[r2SCAN] BaCaAu2Zn2 [P-3m1]: computed E_gap with SO coupling = 0.00 eV